Simulation summary

| compound | symmetry | theory | remark | result |
|---|---|---|---|---|
| Ba$_2$In$_2$Se$_5$ | Pbca | SCAN | - | cell volume (72 atoms) 2262 Å³ |
| RbCeSe$_2$ | P6$_3$/mmc | r2SCAN+rVV10 | - | cell volume 263.1 Å³; number of formula units Z 2 |
| yttrium oxyselenide | I4/mmm | r2SCANh | - | cell volume 175.7 Å³; number of atoms in the cell 10 |
| diphosphorus trisulfide | P2$_1$/c | rVV10 | - | cell volume 460.4 Å³; number of formula units Z 4 |
| W$_4$Se$_3$Te$_5$ | Cm | r2SCAN+rVV10 | - | cell volume 577.7 Å³; number of formula units Z 2 |
| RhPt$_4$Al$_5$ | P4/m | MACE-MPA-0 (machine-learned potential) | doubtful: it relaxed to a cell whose proportions differ from the given one's by over 8% | cell volume (10 atoms) 143.5 Å³; volume per atom 14.35 Å³ |
| Y$_2$ReB$_6$ | Pbam | r2SCAN | - | cell volume 390.2 Å³; number of atoms in the cell 36 |
| Pd$_2$ZnIn$_2$ | P4/mbm | PBEsol | - | cell volume (Z = 2) 176.5 Å³ |
| magnesium sulfide | R3m | SG4 | - | cell volume (hexagonal axes) 403.2 Å³; number of formula units Z 9 |
| MgMnPd$_6$ | I4mm | PET-OMat-S (machine-learned potential) | - | cell volume (16 atoms) 246.0 Å³; volume per atom 15.38 Å³ |
| Ni$_2$Pt$_2$GeSi$_3$ | Pm | PBE | - | cell volume 113.4 Å³; number of formula units Z 1 |
| Cs$_4$BeGa$_3$Ti$_3$O$_{12}$(AsO$_4$) | P2$_1$ | HSE06 | - | cell volume (Z = 2) 1011 Å³; volume per atom 18.06 Å³ |
| WZr$_4$C$_5$ | R$\bar{3}$m | r2SCAN | - | cell volume (hexagonal axes, Z = 3) 372.5 Å³ |
| CsCF$_5$ | Amm2 | r2SCAN | - | cell volume 256.1 Å³; number of atoms in the cell 14 |
| kappa-Co$_3$AlC | Pm$\bar{3}$m | r2SCAN | - | cell volume 50.21 Å³; number of formula units Z 1; volume per atom 10.04 Å³ |
| Sr$_2$MgPt$_2$Sn$_3$ | Cm | r2SCAN | - | cell volume (Z = 2) 393.2 Å³; volume per atom 24.57 Å³ |
| In$_2$GaAlS$_5$O | Cm | PBEsol | - | cell volume 378.2 Å³; number of atoms in the cell 20 |
| Li$_4$ScPd$_3$ | P4mm | r2SCAN | - | cell volume (8 atoms) 124.2 Å³ |
| AuCu3-type YIn$_3$ | Pm$\bar{3}$m | PBE | - | cell volume 101.1 Å³; number of formula units Z 1; volume per atom 25.28 Å³ |
| HZO | Cmmm | r2SCAN | - | cell volume (12 atoms) 152.4 Å³; volume per atom 12.70 Å³ |
| In$_3$AlP$_4$ | P$\bar{4}$m2 | r2SCAN | - | cell volume 194.6 Å³; number of formula units Z 1 |
| Bi$_3$PTe$_2$Br$_2$ | R3m | rev-vdW-DF2 | - | cell volume (hexagonal axes, Z = 3) 772.1 Å³ |
| Nb$_3$As$_4$ | Pnma | r2SCAN+rVV10 | - | cell volume (28 atoms) 510.7 Å³ |
| NbWAsP | Imm2 | PBEsol | - | cell volume 125.4 Å³; number of formula units Z 2; volume per atom 15.68 Å³ |